First-principles data

monoclinic Sc2RhSi3 [Cm, monoclinic]
functional: r2SCAN meta-GGA
bulk modulus K: 126 GPa

rhombohedral Fe6Be6Al [R-3m, rhombohedral]
functional: r2SCAN meta-GGA
bulk modulus K: 146 GPa